First-principles data

r2SCAN+rVV10 run on Fe5AsN4 (I-4m2, No. 119) finished: unit cell volume = 243.2 Å³, number of formula units Z = 2
PET-MAD-S 1.6 (machine-learned potential) run on CdHg6Te7 (R3m) finished: volume of the conventional unit cell (hexagonal axes, 42 atoms) = 1491 Å³, volume per atom = 35.51 Å³
PBE0 run on CoB (Pnma, No. 62) finished: volume of the unit cell = 59.28 Å³, number of formula units Z = 4
r2SCAN+SOC run on Ti3Zn2Sn (P4/mmm) finished: unit cell volume = 99.30 Å³, number of atoms in the cell = 6
HSE06 hybrid DFT run on CuGaSnS4 (I-4) finished: unit cell volume (Z = 2) = 312.9 Å³
r2SCAN+rVV10 run on Li2GaAlTe4 (I-4) finished: unit cell volume (16 atoms) = 473.1 Å³, volume per atom = 29.57 Å³
r2SCAN+U+rVV10 run on UTiCl6 (C2/m) finished: cell volume V = 424.6 Å³, number of formula units Z = 2
DFT (PBE) run on Sc3GaO6 (R3, No. 146) finished: volume of the unit cell (hexagonal axes) = 344.8 Å³, number of formula units Z = 3, volume per atom = 11.49 Å³
r2SCAN meta-GGA run on Ti3AgN (Cmcm) finished: cell volume V = 284.6 Å³, number of formula units Z = 4
PET-MAD-S 1.6+D3(BJ) (machine-learned potential) run on AlB7N8 (Imm2, No. 44) finished: conventional cell volume (32 atoms) = 313.1 Å³
PET-MAD-S 1.6 (machine-learned potential) run on MgZnTe2 (I-42d) finished: unit cell volume = 496.1 Å³, number of formula units Z = 4
r2SCAN meta-GGA run on Fe3Ru (P4/mmm, No. 123) finished: unit cell volume = 49.60 Å³, number of atoms in the cell = 4, volume per atom = 12.40 Å³
r2SCAN meta-GGA run on AgCuO (P2_1/m, No. 11) finished: unit cell volume = 182.0 Å³, number of atoms in the cell = 12, volume per atom = 15.17 Å³
PET-OMat-S (machine-learned potential) run on CaCdF4 (R-3m) finished: unit-cell volume (hexagonal axes) = 250.3 Å³, number of atoms in the cell = 18, volume per atom = 13.90 Å³
r2SCAN+U+rVV10 run on TlFeO2Br2 (Pmm2, No. 25) finished: conventional cell volume (Z = 1) = 121.1 Å³
vdW-DF-C09 run on MgZn2O3 (P3m1, No. 156) finished: cell volume V (Z = 1) = 71.72 Å³
PBE0 run on ceria (CeO2) (Fm-3m) finished: conventional cell volume = 157.1 Å³, number of formula units Z = 4
DFT (PBE) run on tetragonal PbWO4 finished: unit-cell volume (Z = 4) = 378.9 Å³, volume per atom = 15.79 Å³
PET-MAD-S 1.6 (machine-learned potential) run on Hf6CN5 (P-3m1, No. 164) finished: volume of the conventional unit cell (12 atoms) = 141.4 Å³
AM05 run on AgCu3O2 (R-3m, No. 166) finished: cell volume V (hexagonal axes) = 247.5 Å³, number of formula units Z = 3
r2SCAN meta-GGA run on Ga6S7 (P2_1/m, No. 11) finished: unit cell volume = 521.8 Å³, number of formula units Z = 2
r2SCAN+rVV10 run on AgI8Br (C2, No. 5) finished: unit-cell volume (20 atoms) = 762.6 Å³, volume per atom = 38.13 Å³
r2SCAN meta-GGA run on Ca2Ni2Al (Immm, No. 71) finished: volume of the conventional unit cell = 197.0 Å³, number of formula units Z = 2
r2SCAN meta-GGA run on BaPbO3 (C2/m, No. 12) finished: volume of the conventional unit cell = 354.7 Å³, number of formula units Z = 4
rigid-ion Morse (force field) run on Sn2SiGeO8 (Imm2, No. 44) finished: volume of the unit cell = 250.8 Å³, number of atoms in the cell = 24, volume per atom = 10.45 Å³
r2SCAN meta-GGA run on Ba4CaZr5O15 (Cmmm, No. 65) finished: cell volume V = 733.7 Å³, number of atoms in the cell = 50, volume per atom = 14.67 Å³
AM05 run on RuPdP (F-43m, No. 216) finished: volume of the conventional unit cell (Z = 4) = 168.1 Å³
r2SCAN meta-GGA run on YMg2Pd4In (R-3m, No. 166) finished: cell volume V (hexagonal axes, 24 atoms) = 424.8 Å³
DFT-LDA run on LaIn3 (Pm-3m, No. 221) finished: cell volume V = 100.6 Å³, number of formula units Z = 1
r2SCAN meta-GGA run on Na2Ni3O6 (C2/m, No. 12) finished: conventional cell volume (22 atoms) = 228.6 Å³
PET-OMat-S (machine-learned potential) run on Mg3Sc2Co2 (C2/m, No. 12) finished: unit cell volume (Z = 2) = 261.4 Å³, volume per atom = 18.67 Å³
DFT (PBEsol) run on Nb5W3 (P4/mmm, No. 123) finished: volume of the conventional unit cell = 133.7 Å³, number of formula units Z = 1, volume per atom = 16.72 Å³